Computed values

We ran r2SCAN on LaZrSbO6 [P-31c] and found that its shear modulus is 55.8 GPa, its Young's modulus is 147 GPa, its Poisson ratio is 0.32, its density is 5.69 g/cm³, its hydrostatic bulk modulus is 129 GPa and its universal anisotropy index is 0.72. We ran r2SCAN on CuFeRhS4 [P4_122] and found that its electron density of states mass is 0.77 m_e, its effective density of conduction states at 300 K is 1.7e+19 per cm³, its distance to the next conduction band of its spin is 0.04 eV, its hole mass is 2.5 m_e, its hole density of states mass is 5.8 m_e and its effective density of valence states at 300 K is 3.5e+20 per cm³. When a GeSb2Te4(0001)/SiC(110) (F-43m) junction is calculated with r²SCAN+rVV10 with HSE06 band edges, the valence offset (film less substrate) is 1.38 eV. We ran r2SCAN on NbCrP [Pnma] and found that its resistivity times mean free path along worst axis is 30.8 ×10⁻¹⁶ Ω m² and its spin polarisation of current is -37 %. When HgGeF6 [R-3] is calculated with r²SCAN+rVV10, the shear modulus is 15 GPa and the Young's modulus is 39 GPa. We ran rev-vdW-DF2 on AlB4P3Sb2 [R3m] and found that its median energy of the optical transitions is 4.798 eV. We ran B3LYP on GdFeO3-type YTiO3 and found that its bulk modulus is 171 GPa. In the lab, YTiO3 (Pnma) shows a bulk modulus of 163 GPa (GdFeO3-type perovskite, isothermal, from high-pressure compression). We ran r²SCAN+rVV10 on C12H13ClN2OS [P-1] and found that its electrons per atom (filled shells, N 2p) is 3.5, its band centre from the valence band top (filled shells, N 2p) is -5.81 eV, its electrons per atom (filled shells, S 3p) is 4.4, its band centre from the valence band top (filled shells, S 3p) is -1.10 eV, its electrons per atom (filled shells, Cl 3p) is 5.1 and its band centre from the valence band top (filled shells, Cl 3p) is -3.35 eV.